DFT results

According to DFT (r2SCAN), Y3Zn8Ga3 in Immm has a cell volume V of 497.6 Å³, a number of formula units Z of 2 and a volume per atom of 17.77 Å³. According to r2SCAN+rVV10, Ti2GeO in R3m has a cell volume V (hexagonal axes, Z = 3) of 151.4 Å³ and a volume per atom of 12.61 Å³.